Simulation summary

DFT-r2SCAN predicts that orthorhombic PdYSi [Pmmn] has a position of the reflectivity dip of 510 nm and a R at the reflectance dip of 44 %.

r²SCAN+rVV10 predicts that monoclinic RuAg₂NaBr₈ [P2/m] has a Bader partial charge averaged over Na sites of 0.87 e, a Bader partial charge averaged over Ag sites of 0.59 e, a Bader partial charge averaged over Ru sites of 1.07 e and a Bader partial charge averaged over Br sites of -0.39 e.

DFT-r2SCAN predicts that Nb3Pt2N [P4132] has a theoretical fundamental gap including spin–orbit effects of 0.00 eV.

r²SCAN+U predicts that trigonal MoSrF₆ [P312] has a mass density of 3.66 g/cm³.